DFT results

When CrFe3Te4 (P-43m) (-3% biaxial strain in the (001) plane) is calculated with v2-sregTM (remark: doubtful: the cells may be in different spin or electronic states, so their differences needn't come from the stated change), the net spin moment is 1.03 μB/atom.

When Zn(N3)2 (C2) is calculated with DFT-r2SCAN, the net spin moment is 0.00 μB/atom.

When Cs4RbNp3O12 (Immm) is calculated with DFT-r2SCAN, the net spin moment is 0.00 μB/atom.

We ran r2SCAN+U on Sr3Fe2O5 (Cmmm) and found that its net spin moment is 0.00 μB/atom.

We ran DFT (LDA) on TaCo5 (Cmmm) and found that its net spin moment is 0.74 μB/atom.

When CsRbZnF5 (Pmmm) is calculated with DFT-r2SCAN, the net spin moment is 0.00 μB/atom.

We ran r2SCAN+U on YFeGe2O7 (C2/m) and found that its net spin moment is 0.00 μB/atom.

We ran DFT-r2SCAN on HfMoN (P-62m) and found that its net spin moment is 0.00 μB/atom.

We ran DFT-r2SCAN on La2Y3In4 (P21/c) and found that its net spin moment is 0.00 μB/atom.

We ran DFT-r2SCAN on ZrTaN3 (Cmcm) and found that its net spin moment is 0.00 μB/atom.

When Cr2CoB2 (Immm) is calculated with DFT-r2SCAN, the net spin moment is 0.00 μB/atom.

When LaFe2PN (Cmcm) is calculated with DFT-r2SCAN, the net spin moment is 0.00 μB/atom.